Calculated properties

* ScY2Zn3 (P-3m1): r2SCAN meta-GGA unit cell volume (6 atoms) 127.7 Å³
* NbSe3 (P21/m): MS2 cell volume (24 atoms) 534.5 Å³
* C2MoNbW2 (Pm): r2SCAN+rVV10 cell volume 76.53 Å³, number of atoms in the cell 6, volume per atom 12.75 Å³
* Zr(SO4)2 (Pnma): r2SCAN meta-GGA cell volume (Z = 4) 517.9 Å³
* Pt3Si (C2/m): PET-OMat-S (machine-learned potential) volume of the unit cell (16 atoms) 242.8 Å³
* SnTe (I4/m): r2SCANh unit-cell volume (16 atoms) 577.6 Å³
* Ga2OY4 (I4/mmm): r2SCAN meta-GGA unit cell volume 323.0 Å³, number of atoms in the cell 14, volume per atom 23.07 Å³
* C2Hf6O (P-31m): MS-B86bl cell volume 141.4 Å³, number of formula units Z 1, volume per atom 15.71 Å³
* CsKO4Sb2 (C2): HSE06 hybrid DFT cell volume V 379.1 Å³, number of formula units Z 2
* Ge4PdV7 (P-3m1): DFT (PBEsol) unit-cell volume (12 atoms) 160.9 Å³
* TaMoCo6 (P4/mmm): PET-OMat-S (machine-learned potential) unit cell volume 94.04 Å³, number of formula units Z 1
* O4PbSr2 (Pbam): r2SCAN meta-GGA cell volume (14 atoms) 219.7 Å³
* Ca2MnO3 (P-3m1): PBEsol0 unit cell volume 74.30 Å³, number of formula units Z 1
* Ir3Rh3Al2 (Pmmm): DFT (PBEsol) unit cell volume 109.9 Å³, number of formula units Z 1, volume per atom 13.74 Å³
* Ca3Mn2O7 (Cmcm): MACE-MPA-0+D3(BJ) (machine-learned potential) unit cell volume 547.4 Å³, number of atoms in the cell 48
* PV (Fm-3m): r2SCAN meta-GGA (remark: doubtful) unit cell volume 110.6 Å³, number of atoms in the cell 8